- MgSc3Rh3Zn2 in Amm2, no. 38: DFT-r2SCAN density 6.417 g/cm³, mean distance to the nearest neighbour 2.617 Å, lattice constant a 3.686 Å, lattice constant b 12.13 Å, lattice constant c 6.929 Å, mean distance from the Sc site to its 11 nearest neighbours 2.948 Å
- Mg3Y3ZnSi2 in P-62m, no. 189: DFT-r2SCAN density 3.948 g/cm³, mean distance to the nearest neighbour 2.852 Å, lattice constant a 7.171 Å, lattice constant c 4.355 Å, mean distance from the Zn site to its 9 nearest neighbours 2.867 Å
- Ba2Pt4Ga3Al in P-4m2, no. 115: DFT-r2SCAN (remark: elastically unstable) density 10.2 g/cm³
- NbMoSe4 in P3m1, no. 156, m/n superlattice, m = 3, n = 3: r2SCAN+D3(BJ) density 6.620 g/cm³, mean distance to the nearest neighbour 2.561 Å, lattice constant a 3.382 Å, lattice constant c 38.34 Å, mean distance from Mo to its 6 nearest neighbours 2.543 Å, mean distance from Nb to its 6 nearest neighbours 2.580 Å
- LuScMn4C4 in F222: DFT-r2SCAN density 7.499 g/cm³, mean distance to the nearest neighbour 1.988 Å, lattice constant a 6.202 Å, lattice constant b 8.092 Å, lattice constant c 8.607 Å, mean distance from Sc to its 10 nearest neighbours 2.651 Å
- BaMg2Ga2N4 in Cm: DFT-r2SCAN density 5.27 g/cm³, energy above competing phases -21 meV/atom, cohesive energy 4.16 eV/atom
- Pd5Ag2Bi in I4/mmm, no. 139: DFT-r2SCAN density 11.91 g/cm³, energy above competing phases -7 meV/atom, states at Fermi level 0.43 per eV per atom
- amorphous W61Si27Mg12: DFT-r2SCAN (remark: a learned potential made the glass) density 12.821 g/cm³, mean coordination 12.143, mean bond length 2.825 Å, formation energy 0.201 eV/atom
- TlFeCl6 in R-3: DFT-r2SCAN density 4.122 g/cm³, mean distance to the nearest neighbour 2.416 Å, lattice constant a 6.223 Å, lattice constant c 17.04 Å, mean distance from the Cl site to its 2 nearest neighbours 2.508 Å
- amorphous Hf–Si–Al–Y–O (15.5 at.% Hf, 11.7 at.% Si, 3.8 at.% Al, 3.5 at.% Y and 65.5 at.% O): r2SCAN+rVV10 (remark: a learned potential made the glass) density 6.01 g/cm³
- amorphous Al–W–O (31.2 at.% Al, 5.5 at.% W and 63.3 at.% O): r2SCAN+rVV10 (remark: a learned potential made the glass) density 4.073 g/cm³, Young's modulus 126.050 GPa, mean coordination of the cations 4.668, mean bond length 1.811 Å, formation energy -2.998 eV/atom
- MgIn6Sn in P4/mmm: DFT-r2SCAN density 6.78 g/cm³